Computed values

Q: What does r2SCAN give for Bi_Si at the WSi2(110)/Si(111) interface (1.95×10¹⁴ per cm²) (remark: the contact is strongly strained; a lone dopant may differ; an idealized interface; this method failed its lab check)?
A: The interfacial segregation energy (Si bulk reference) is -0.92 eV, the segregation energy from bulk WSi2 is -4.50 eV and the partition energy in WSi2 relative to Si is 3.57 eV.

Task: estimate the r2SCAN result for Bi in place of Ge or Si at the interface of Si0.75Ge0.25 on Si(001) (1.69×10¹⁴ per cm²) (remark: the alloy is an ordered stand-in).
Answer: interfacial segregation energy (Si bulk reference) -0.04 eV, segregation energy from bulk Si0.75Ge0.25 0.00 eV and partition energy in Si0.75Ge0.25 relative to Si -0.04 eV

Q: What does r2SCAN give for MoSi2(110)/Si(111) junction with Pt replacing Mo at the interface (0.49×10¹⁴ per cm²) (remark: another sort of site lies lower; a nearly equal site gives another shift; the contact is strongly strained; an idealized interface; this method failed its lab check)?
A: The segregation energy from bulk MoSi2 is -1.45 eV.

Task: estimate the r2SCAN result for As in place of Si at the interface of Al(001) on Si(001) (0.42×10¹⁴ per cm²) (remark: the contact is strongly strained; the reference site may not be converged; an idealized interface; this method failed its lab check).
Answer: interfacial segregation energy (Si bulk reference) -1.15 eV

Task: estimate the r2SCAN result for Mo in place of Ni at the interface of NiSi2(111) on Si(111), type B (0.49×10¹⁴ per cm²) (remark: another sort of site lies lower; a nearly equal site gives another shift; an idealized interface; this method failed its lab check).
Answer: segregation energy from bulk NiSi2 0.73 eV and change in the conduction-band Schottky barrier with dopant segregation (doped − undoped) -0.14 eV

Q: What does r2SCAN give for Te in place of Ge or Si at the interface of Si0.5Ge0.5 on Si(111) (0.65×10¹⁴ per cm²) (remark: the alloy is an ordered stand-in)?
A: The interfacial segregation energy (Si bulk reference) is 0.03 eV and the segregation energy from bulk Si0.5Ge0.5 is -0.02 eV.

Task: estimate the r2SCAN result for As_Si at the TiSi(111)/Si(001) interface (1.12×10¹⁴ per cm²) (remark: an idealized interface; this method failed its lab check).
Answer: interfacial segregation energy (Si bulk reference) -0.90 eV, segregation energy from bulk TiSi -0.63 eV, partition energy in TiSi relative to Si -0.27 eV and change in the conduction-band Schottky barrier with dopant segregation (doped − undoped) -0.01 eV